Formula	Space group	Theory	Mean atomic volume [A^3/atom]
BaAuSn	Pnma, orthorhombic	HISS	28.7